Simulation summary

[r²SCAN] MoNbAs2 (space group Pc, no. 7): cell volume V = 134.7 Å³, number of formula units Z = 2, volume per atom = 16.84 Å³
[r2SCAN+rVV10] AuLaO2 (space group Cmcm, no. 63): unit cell volume = 277.1 Å³, number of formula units Z = 4
[PBE+D3] copper(I) azide (CuN3) (space group I41/a, no. 88): unit cell volume (Z = 8) = 412.5 Å³
[r2SCAN+rVV10] RbFeN (space group P4/nmm): unit cell volume = 128.1 Å³, number of atoms in the cell = 6
[r²SCAN] La2Bi4O9 (space group C2): cell volume (30 atoms) = 506.1 Å³, volume per atom = 16.87 Å³
[r²SCAN] Sc3Hf5N8 (space group R-3m): volume of the unit cell (hexagonal axes, 48 atoms) = 551.0 Å³
[PET-OMAD-S+D3(BJ) (machine-learned potential)] beryllium telluride (BeTe) (space group F-43m, no. 216): unit cell volume (Z = 4) = 170.5 Å³, volume per atom = 21.31 Å³
[BLYP] CdNaCsSe2 (space group I-4m2, no. 119): unit cell volume = 343.1 Å³, number of atoms in the cell = 10, volume per atom = 34.31 Å³
[GGA-PBEsol] K2CsAsO4 (space group I-42m, no. 121): volume of the conventional unit cell = 318.7 Å³, number of formula units Z = 2
[PBEsol, at 300 K with vibrations, on the crystal relaxed again in that] aragonite-type strontium carbonate: volume of the conventional unit cell = 260.4 Å³, number of atoms in the cell = 20
[rigid-ion Morse (force field)] Sr2GeO4 (space group P21/c): unit cell volume = 435.2 Å³, number of formula units Z = 4, volume per atom = 15.54 Å³
[r²SCAN] CaMg2Au8 (space group C2/m): unit-cell volume = 399.7 Å³, number of formula units Z = 2
[r²SCAN] cubic Laves phase Ir2Ho: cell volume (Z = 8) = 423.1 Å³, volume per atom = 17.63 Å³
[r2SCAN+rVV10] ZnNiPdCa2 (space group Imm2, no. 44): unit cell volume = 198.0 Å³, number of formula units Z = 2
[r2SCAN+rVV10] Bi4U3 (space group I-43d, no. 220): unit cell volume = 848.7 Å³, number of atoms in the cell = 28
[r²SCAN] CaPd3Sn2 (space group C2/m): volume of the unit cell (36 atoms) = 737.6 Å³, volume per atom = 20.49 Å³
[GGA-PBEsol] InGa2P3 (space group Cm): conventional cell volume = 522.2 Å³, number of atoms in the cell = 24
[HSE] Ca4Sn3O10 (space group I4/mmm): unit cell volume = 450.6 Å³, number of formula units Z = 2
[GGA-PBE] In3Ag5Cu2 (space group Pm, no. 6): unit cell volume (10 atoms) = 192.1 Å³
[LDA] cobalt distannide (CoSn2) (space group I4/mcm, no. 140): unit cell volume = 206.4 Å³, number of formula units Z = 4
[rev-vdW-DF2] AlSbO3 (space group R-3, no. 148): cell volume (hexagonal axes) = 428.7 Å³, number of formula units Z = 6
[r2SCAN+rVV10] GaNaCl2 (space group Cmcm, no. 63): unit cell volume = 365.6 Å³, number of formula units Z = 4
[r2SCAN+rVV10] TlDyS2 (space group R-3m): unit-cell volume (hexagonal axes) = 307.6 Å³, number of formula units Z = 3
[r²SCAN] Rb4GeO4 (space group P21/c, no. 14): unit-cell volume = 749.5 Å³, number of formula units Z = 4
[r²SCAN] lead zinc tungstate (Pb2ZnWO6) (space group R3m, no. 160): unit cell volume (hexagonal axes) = 393.9 Å³, number of formula units Z = 3
[PET-MAD-S 1.6+D3(BJ) (machine-learned potential)] Ga6In6TeS2Se9 (space group P31m, no. 157): unit cell volume (24 atoms) = 647.4 Å³
[r²SCAN] Zr6P2N (space group C2/m, no. 12): conventional cell volume = 321.8 Å³, number of formula units Z = 2
[MACE-MPA-0+D3(BJ) (machine-learned potential)] C16H10ZnN4S4 (space group C2) (remark: doubtful: it relaxed to a cell whose proportions differ from the given one's by over 8%): conventional cell volume = 868.6 Å³, number of formula units Z = 2, volume per atom = 12.41 Å³
[r²SCAN] Ge3MoN4 (space group P-3m1, no. 164): cell volume = 1014 Å³, number of atoms in the cell = 80
[r²SCAN] Ga2Ag4La (space group Cmmm, no. 65): unit cell volume (Z = 2) = 280.6 Å³, volume per atom = 20.04 Å³
[r²SCAN] Li16Tl15Zn16CrS32 (space group P1): unit cell volume (80 atoms) = 1671 Å³, volume per atom = 20.89 Å³
[r²SCAN] Al3Fe3Na2H18 (space group C2, no. 5): volume of the conventional unit cell (Z = 2) = 476.8 Å³